Simulation summary

We ran r²SCAN on RbBi2F8 [#12] and found that its DOS(EF) is 0.23 per eV per atom.
We ran r²SCAN+rVV10 on NaGa2I3 [#139] and found that its zz component of the Na electric-field-gradient tensor in its principal axis system is -0.17 ×10²¹ V/m², its Na-site field-gradient asymmetry parameter is 0.00, its Na NQCC (absolute value) is 0.428 MHz, its highest-frequency Na NQR line is 0.214 MHz, its zz component of the Ga electric-field-gradient tensor in its principal axis system is 0.78 ×10²¹ V/m² and its Ga-site field-gradient asymmetry parameter is 0.00.
When Ca2Pt3CuAl4 [C222] is calculated with r²SCAN, the DOS near EF (about ±0.4 eV) is 0.470 states/eV per atom.
We ran r²SCAN on nickel dicyanamide [#136] and found that its spontaneous magnetization is 0.14 T.
When SrRhZnSn2 [#129] is calculated with r²SCAN, the zz component of the Sr electric-field-gradient tensor in its principal axis system is 3.78 ×10²¹ V/m², the Sr-site field-gradient asymmetry parameter is 0.00, the Sr NQCC (absolute value) is 27.9 MHz, the highest-frequency Sr NQR line is 4.64 MHz, the zz component of the Rh electric-field-gradient tensor in its principal axis system is -2.23 ×10²¹ V/m² and the Rh-site field-gradient asymmetry parameter is 0.00.
We ran r²SCAN on Cu2AgIn [#225] and found that its shortest Cu–Ag bond length is 2.71 Å and its shortest Cu–In bond length is 2.71 Å.
We ran HSE06 + SOC on electrons in YCuOS [P4/nmm] and found that its maximum power factor per unit relaxation time (PF/τ) for Seebeck magnitudes ≥ 100 μV/K at 600 K is 7.0 ×10¹⁰ W/(m K² s) and its maximum power factor per unit relaxation time (PF/τ) for Seebeck magnitudes ≥ 100 μV/K at 900 K is 14 ×10¹⁰ W/(m K² s).
We ran HSE on MnP-type vanadium monosulfide (sheared by +2.25% between the [001] and [100] axes) and found that its lowest optical-branch frequency at the BZ center (negative for an imaginary mode) is 166.1 cm-1.
When Mo2NiPt [#10] ((4,4) superlattice) is calculated with HSE, the formation enthalpy is -0.09 eV atom⁻¹.
We ran GGA-PBEsol on In7P2As2Sb3 [R3m] (-1.2% uniaxial strain along [0001]) and found that its lowest optical-branch frequency at the BZ center (negative for an imaginary mode) is 21.42 cm-1.
When NaIrSe2 [#160] is calculated with r²SCAN, the isotropic average of the lattice thermal conductivity tensor at 300 K is 6.006 W/m-K, the in-plane (⊥ c) lattice thermal conductivity at 300 K is 8.315 W/m-K, the lattice thermal conductivity parallel to c (300 K) is 1.389 W/m-K and the Tr(κL)/3 at 300 K with zero isotopic mass variance is 6.062 W/m-K.
When a Cu antisite on the Sn site in wurtzite-stannite copper cadmium tin sulfide (under the most favorable growth conditions for the defect) is calculated with r²SCAN with HSE06 band edges, the formation energy at the VBM for charge state 0 is 1.92 eV, the formation energy at the VBM for charge state -1 is 1.94 eV, the formation energy at the VBM for charge state -2 is 3.26 eV and the formation energy at the VBM for charge state -3 is 5.10 eV.
We ran r²SCAN on SrLa3Ru [Cmmm] and found that its zz component of the Sr electric-field-gradient tensor in its principal axis system is -1.10 ×10²¹ V/m², its Sr-site field-gradient asymmetry parameter is 0.14, its Sr NQCC (absolute value) is 8.08 MHz, its highest-frequency Sr NQR line is 1.34 MHz, its zz component of the Ru electric-field-gradient tensor in its principal axis system is 1.16 ×10²¹ V/m² and its Ru-site field-gradient asymmetry parameter is 0.17.
We ran r²SCAN+U+rVV10 on C6H18N2O10Te2V2 [#14] and found that its energy above the ground-state hull is 208 meV/atom, its calculated density is 2.85 g/cm3 and its formation energy per atom including spin-orbit coupling is -0.746 eV atom⁻¹.
When electrons in C6H16N2O10Te2V2 [P-1] is calculated with HSE06 + SOC, the (S²σ/τ)_max at T = 300 K is 9.1 ×10¹⁰ W/(m K² s), the (S²σ/τ)_max at T = 600 K is 14 ×10¹⁰ W/(m K² s) and the (S²σ/τ)_max at T = 900 K is 16 ×10¹⁰ W/(m K² s).
When Ba4PtAu [#123] is calculated with r²SCAN, the number of 5p electrons per barium atom in filled states is 6.0, the barycentre of the filled part of the Ba 5p band referenced to the Fermi energy is -14.56 eV, the number of 5d electrons per platinum atom in filled states is 9.5, the barycentre of the filled part of the Pt 5d band referenced to the Fermi energy is -3.00 eV, the number of 5d electrons per gold atom in filled states is 9.8 and the barycentre of the filled part of the Au 5d band referenced to the Fermi energy is -4.88 eV.
When holes in La2O3 [R-3c] is calculated with r²SCAN + SOC, the Seebeck coefficient at 900 K and a carrier concentration of 1e+18 cm⁻³ is 840 μV K⁻¹, the Seebeck coefficient at 900 K and a carrier concentration of 1e+19 cm⁻³ is 641 μV K⁻¹, the Seebeck coefficient at 900 K and a carrier concentration of 1e+20 cm⁻³ is 443 μV K⁻¹ and the Seebeck coefficient at 900 K and a carrier concentration of 1e+21 cm⁻³ is 244 μV K⁻¹.
We ran r²SCAN with HSE06 band edges on AlGaN2(0001) covered by yttrium monotelluride (remark: this method failed its lab check) and found that its Schottky barrier to the conduction band is 2.19 eV and its Schottky barrier to the valence band is 2.00 eV.
We ran r²SCAN+U+rVV10 shifted to the HSE06 gap on Mn2F7 [P-1] and found that its refractive index at 589 nm at 38° to the c axis is 1.58, its n(589 nm) at 46° from the a axis is 1.64 and its refractive index for 589 nm light polarised at an angle of 32° to the b-axis is 1.76.
When La5YSe6 [#12] is calculated with r²SCAN+rVV10, the abs. cross section per particle volume (small sphere in water, 400–700 nm) is 38 μm²/μm³ and the abs. cross section per particle volume (small sphere in water, 700–1350 nm) is 16 μm²/μm³.
We ran r²SCAN on Mg3NiPd2 [#123] and found that its incompressibility is 101 GPa.
When praseodymium orthovanadate [#14] is calculated with r²SCAN shifted to the HSE06 gap, the long-wavelength limit of the optical refractive index n∞ is 2.06, the high-frequency dielectric constant is 4.26, the refractive index at 589 nm is 2.11, the long-wavelength refractive-index anisotropy is 0.124, the Δn at 589 nm is 0.135 and the Abbe's number is 31.
We ran r²SCAN on aluminum arsenate (1 1 0) [#109] and found that its surface formation energy is 1.09 J/m².
We ran r²SCAN on NiInZrS3 [#11] and found that its magnetic moment is 0.00 μB/atom.